First-principles data

PET-OMAD-S (machine-learned potential) predicts that RuSi [Pnma] has a lowest zone-centre optic mode frequency (negative when imaginary) of 137.9 cm⁻¹, a direction-averaged CLTE at 300 K of 6.929 ppm/°C, a mean Gruneisen parameter ⟨γ⟩ (300 K) of 1.714, a heat capacity at 300 K under constant pressure of 43.76 J/(mol K) and a 298.15 K entropy of 45.58 J/(mol K).